DFT results

We ran MACE-MPA-0 (machine-learned potential) on tetragonal Pr2MgSnO6 (P4/mmm) and found that its cell volume is 128.9 Å³ and its number of atoms in the cell is 10. When orthorhombic MgCuP (Pnma) is calculated with PBEsol, the cell volume (12 atoms) is 173.6 Å³. When BiTeI (P3m1) is calculated with HSE06+D3, the cell volume (3 atoms) is 106.7 Å³. We ran r2SCAN on tetragonal Hf2Pd (I4/mmm) and found that its cell volume (6 atoms) is 115.6 Å³ and its volume per atom is 19.27 Å³. When cubic Cu3CoSe4 (P-43m) is calculated with MACE-MPA-0 (machine-learned potential), the cell volume is 174.9 Å³ and the number of atoms in the cell is 8. We ran GFN1-xTB (tight binding) on orthorhombic InAs (Cmcm) (remark: doubtful: it relaxed to a cell whose proportions differ from the given one's by over 8%) and found that its cell volume is 443.9 Å³, its number of formula units Z is 12 and its volume per atom is 18.50 Å³. When trigonal EuTiNb2N4 (P-3m1) is calculated with HSE06, the cell volume is 89.76 Å³ and the number of atoms in the cell is 8. When monoclinic HgAlGaSe2 (C2/m) is calculated with PET-MAD-S 1.6 (machine-learned potential), the cell volume (20 atoms) is 553.1 Å³.